[r2SCAN with HSE06 band edges] Sc2S3 (Fddd, No. 70), O incorporated on the S sublattice (OS), Wyckoff position 16e (0.37, 0.12, 0.12), at the chemical potential limit most favorable to the defect: formation energy with Fermi level in mid gap = 0.89 eV
[r2SCAN] NiInCr4S8 (F-43m): vibrational free energy (50 K) = 45 meV/atom, vibrational free energy (100 K) = 43 meV/atom, vibrational free energy (200 K) = 31 meV/atom, vibrational free energy (298 K) = 10 meV/atom, vibrational free energy (600 K) = -96 meV/atom, vibrational free energy (1000 K) = -294 meV/atom
[r2SCAN with spin–orbit coupling] BN (F-43m), electrons: Seebeck coefficient at 900 K (doping 1e+18 per cm³) = -619 μV/K, Seebeck coefficient at 900 K (doping 1e+19 per cm³) = -422 μV/K, Seebeck coefficient at 900 K (doping 1e+20 per cm³) = -229 μV/K, Seebeck coefficient at 900 K (doping 1e+21 per cm³) = -78 μV/K
[r2SCAN] V2Mn2Ga (I4mm): states at the Fermi level per eV per atom of its element (V 3d) = 0.33, states at the Fermi level per eV per atom of its element (Mn 3d) = 0.19, states at the Fermi level per eV per atom of its element (Ga 4s) = 0.032, states at the Fermi level per eV per atom of its element (Ga 4p) = 0.11
[SevenNet-0 (machine-learned potential)] CdBaOS (P63mc, No. 186): elastic constant C44 = 20.61 GPa, Poisson's ratio (Hill average) = 0.346, longitudinal speed of sound in a polycrystal = 3.913 km/s, transverse speed of sound in a polycrystal = 1.898 km/s, elastic Debye temperature = 217.4 K
[r2SCAN+rVV10] BiCdO2Br (P21/m): mean electron effective mass = 0.54 electron masses
[r2SCAN+rVV10] CoNi12Au3 (P4/mmm): net magnetic moment = 0.64 μB per atom
[r2SCAN] LuNiGa (Pnma): resistivity times mean free path along worst axis = 25.0 ×10⁻¹⁶ Ω m²
[HSE12s] Hf3Ir2Au3 (P-62m) (remark: doubtful): density of states within about 0.4 eV of the Fermi level = 0.376 states/eV per atom
[r2SCAN+U+rVV10] V2NaBr6 (C2/m, No. 12): absorption of a small sphere in water (400 to 700 nm) = 1.8 μm²/μm³, absorption of a small sphere in water (700 to 1350 nm) = 0.42 μm²/μm³
[r2SCAN+rVV10 with HSE06 band edges] CdZnTe2 (112) [zincblende (110)] on KSmS2 (10-14) (remark: 4f levels left out): valence offset (film less substrate) = 1.03 eV, conduction offset (film less substrate) = -0.53 eV
[r2SCAN] alpha-AlCaF5: isochoric specific heat at 298 K = 0.859 J/(g K)
[r2SCAN] Ta3BiO9 (P21/m, No. 11): energy above hull = 11 meV/atom, cohesive energy = 6.76 eV/atom, density = 8.87 g/cm³, formation energy with spin-orbit coupling = -2.734 eV/atom
[r2SCAN] InTlNa2S4 (P2/m, No. 10): calculated band gap = 1.03 eV
[r2SCAN+D3] amorphous Ge23Te42.4Se34.6 (remark: a learned potential made the glass): formation energy = -0.044 eV/atom
[r2SCAN+rVV10] In4Mg4SiTe12 (I-4, No. 82): density = 4.90 g/cm³, energy above competing phases = 32 meV/atom, cohesive energy = 3.10 eV/atom